{"compound": "Ba3Ag3In8", "space_group": "C2/m, #12", "method": "r2SCAN", "electronic density of states at the Fermi level N(E_F) [per eV per atom]": 0.49}
{"compound": "PbSb2O6-type calcium metaantimonate", "system": "at 600 K", "method": "r2SCAN", "upper cut-off frequency enclosing 50% of the integrated spectral thermal conductivity κ(ω) for 100 nm grains [cm^-1]": 99, "upper cut-off frequency enclosing 90% of the integrated spectral thermal conductivity κ(ω) for 100 nm grains [cm^-1]": 302}
{"compound": "Sr2CuNpS5", "space_group": "Cmc2_1, #36", "method": "r2SCAN", "a-axis hole mass m_h,a [mₑ]": 1.3, "effective mass of holes in the c direction [mₑ]": 3.6, "m_h* along b [mₑ]": 8.5}
{"compound": "Zn3SnS2F6", "space_group": "P-3m1, #164", "method": "r2SCAN", "first-order pressure coefficient of the electronic gap [meV/GPa]": -28.1, "calculated ∂E_g/∂(ln V) [eV]": 1.23, "calculated volume deformation potential of the minimum direct band gap [eV]": 1.35, "bulk modulus [GPa]": 43.6}
{"compound": "Li8FeO6", "space_group": "P-1, #2", "method": "r2SCAN+U", "E_f [eV per atom]": -1.94}
{"compound": "MgCdTe2", "space_group": "R3m, #160", "method": "r2SCAN+rVV10", "root-mean-square displacement of magnesium along the c axis at 298 K [Å]": 0.146, "√⟨u_⊥c²⟩ of Mg at 298 K [Å]": 0.147, "root-mean-square displacement of cadmium along the c axis at 298 K [Å]": 0.157, "√⟨u_⊥c²⟩ of Cd at 298 K [Å]": 0.157, "root-mean-square displacement of tellurium along the c axis at 298 K [Å]": 0.135, "√⟨u_⊥c²⟩ of Te at 298 K [Å]": 0.136}
{"compound": "zirconium digermanide", "space_group": "Cmcm, #63", "system": "isolated Au impurity", "method": "r2SCAN", "remark": "it replaces Ge", "enthalpy of solution at saturation [eV]": -0.07, "volume change ΔV [Å³ per solute atom]": -0.2}
{"compound": "SrLa3As4", "space_group": "P2/c, #13", "method": "r2SCAN+rVV10", "mean atomic volume [A^3/atom]": 29.8}
{"compound": "Sc5Se8", "space_group": "C2/m, #12", "method": "r2SCAN+rVV10", "average Bader charge of Sc [e]": 1.78, "average Bader charge of Se [e]": -1.11}
{"compound": "Na2TiO3", "space_group": "C2/c, #15", "method": "r2SCAN", "bulk elastic modulus [GPa]": 77}
{"compound": "Tl2LiAgThO4", "space_group": "Cm, #8", "method": "PBEsol", "wavenumber of the lowest-lying optical phonon at the Brillouin zone centre (negative if imaginary) [cm^-1]": 44.21, "average ε_∞": 5.883, "isotropically averaged refractive index n(λ → ∞)": 2.425}
{"compound": "ThC", "system": "(001) film, about 8 Å thick", "method": "PBEsol+SOC", "DOS near E_F (about ±0.2 eV) [states/eV per atom]": 0.353}
{"compound": "Ca2NiAsN", "space_group": "P4/mmm, #123", "method": "HSE06", "magnitude of the largest Ni magnetic moment within atomic spheres [Bohr magnetons]": 1.01, "magnitude of the largest N magnetic moment within atomic spheres [Bohr magnetons]": 0.27}
{"compound": "NiRhPt2", "space_group": "I4/mmm", "method": "r2SCAN", "shortest Ni–Rh distance [Å]": 2.70, "shortest Pt–Pt distance [Å]": 2.70}
{"compound": "PbAl2O5", "space_group": "Cmcm", "method": "HSE06", "calculated E_g (direct) [eV]": 3.28}
{"compound": "SrLaAlO4", "space_group": "I4mm", "method": "r2SCAN", "remark": "signs depend on the cell's orientation", "piezoelectric stress constant (e15) [C/m2]": 0.35, "piezoelectric stress constant (e31) [C/m2]": 0.16, "piezoelectric stress constant (e33) [C/m2]": -1.51}